{"compound": "Ba8CaTe3O18", "space_group": "No. 14", "system": "temperature: 300", "method": "Boltzmann equation in r2SCAN", "mean phonon Γ/ω (r2SCAN, 300 K) [%]": 3.9, "relative coherence contribution to the lattice thermal conductivity at room temperature (r2SCAN) [%]": 54}